DFT results

PBEsol predicts that tetragonal SnGe in No. 119 has a cell volume V of 90.33 Å³ and a number of atoms in the cell of 4.